Formula	Space group	Theory	Result
monoclinic Al2S3	Cc	HSE06+D3	volume of the unit cell (20 atoms) 412.0 Å³
trigonal NiCu2	P-3m1	DFT-PBEsol	volume of the conventional unit cell (Z = 1) 32.76 Å³
Ti4Au4AlIn3	Imm2	DFT (r2SCAN)	cell volume V (24 atoms) 429.7 Å³
rhombohedral Sb2Se2Te	R3m	PBE+D3(BJ)	cell volume V (hexagonal axes, 15 atoms) 417.8 Å³
Dy3Ni2Si3	Cmcm	DFT-PBE	unit cell volume 582.4 Å³; number of atoms in the cell 32
rhombohedral GaScO3	R3c	hybrid DFT (HSE06)	volume of the unit cell (hexagonal axes) 319.5 Å³; number of formula units Z 6
monoclinic Hg2CdTe3	Cc	r2SCANh	cell volume V (24 atoms) 842.4 Å³; volume per atom 35.10 Å³
trigonal LaTaNi2Ge2	P-3m1	DFT (r2SCAN)	unit cell volume (6 atoms) 105.8 Å³
hexagonal LaPdSn	P-62m	r2SCAN+rVV10	conventional cell volume (Z = 3) 213.8 Å³
Ga3Al3N5As	P3m1	PET-MAD-S 1.6 (machine-learned potential)	cell volume (Z = 1) 148.6 Å³; volume per atom 12.38 Å³
monoclinic Pd3Si4	C2/m	DFT-PBEsol	cell volume (14 atoms) 216.6 Å³
fcc Ca	Fm-3m	DFT-PBEsol	conventional cell volume (4 atoms) 162.3 Å³
monoclinic PdTiO4	P2/c	r2SCANh	unit-cell volume 123.2 Å³; number of atoms in the cell 12
face-centered cubic Pt	-	EAM (force field)	cell volume 60.24 Å³; number of atoms in the cell 4
orthorhombic PbZn3Se3Te	Pmm2	hybrid DFT (HSE06)	unit cell volume (Z = 1) 225.7 Å³; volume per atom 28.21 Å³
trigonal Ge2SnSSe2	P-3m1	DFT-PBEsol	unit cell volume (6 atoms) 132.8 Å³
trigonal Al2Mo	P-3m1	DFT-PBEsol	unit cell volume (3 atoms) 44.59 Å³
tetragonal CaMgSb	I4/mmm	DFT-PBEsol	cell volume V 312.0 Å³; number of atoms in the cell 12; volume per atom 26.00 Å³
monoclinic SrCuSbOSe2	P2_1/m	r2SCAN+rVV10	volume of the conventional unit cell (Z = 2) 249.6 Å³
orthorhombic Ge3S2Se	Cmcm	r2SCAN+rVV10	cell volume 500.5 Å³; number of formula units Z 4; volume per atom 20.86 Å³
hexagonal Y6CoSb2	P-62m	SOGGA11	volume of the unit cell (Z = 1) 253.7 Å³; volume per atom 28.19 Å³
hexagonal Ti5Ge3O	P6_3/mcm	N12	volume of the unit cell (Z = 2) 246.3 Å³; volume per atom 13.68 Å³
monoclinic TiSn3SSe7	Pm	r2SCAN+rVV10	cell volume V 300.7 Å³; number of formula units Z 1
monoclinic GeSiN2O	Cm	PET-MAD-S 1.6 (machine-learned potential)	volume of the conventional unit cell (Z = 2) 128.7 Å³